Computed values

At the PET-OMAD-S (machine-learned potential) level, Hf2ZrNbN4 (No. 119) shows a unit cell volume (Z = 2) of 180.2 Å³.
According to r²SCAN, Cu (No. 225) has a unit cell volume (4 atoms) of 45.88 Å³.
According to r2SCAN+rVV10, CuAlSnSe4 (No. 82) has a unit cell volume of 343.8 Å³ and a number of formula units Z of 2.
According to r²SCAN, Zr2BN (No. 123) has a unit cell volume (Z = 1) of 53.04 Å³.